Simulation summary

non-crystalline Se₇₅Ge₂₀Ga₅; r²SCAN+rVV10 (remark: a learned potential made the glass; this method failed its lab check; its conductivities tend to be low); Allen-Feldman thermal conductivity (600 K): 0.145 W/(m K)
AsO2 [Pnma]; r²SCAN+rVV10; exfoliation energy: 58.4 meV/Å²